According to PET-OMat-S (machine-learned potential), Ni$_{2}$FeTe$_{4}$ (C2/m) (pressurized to 10 GPa) (remark: without LO-TO splitting) has an ω$_{max}$(Γ) of 248 1/cm.
At the r2SCAN meta-GGA level, cubic CsMgPO$_{4}$·6H$_{2}$O shows a bulk modulus of 50 GPa.
According to r²SCAN+rVV10, Sn$_{4}$PS$_{2}$Cl (C2) has a net spin moment of 0.00 μB per atom.
At the r2SCAN meta-GGA level, Ti$_{3}$ZrC$_{2}$S$_{2}$ (P3m1) shows a ρλ product along the least favorable axis of 48.6 ×10⁻¹⁶ Ω m².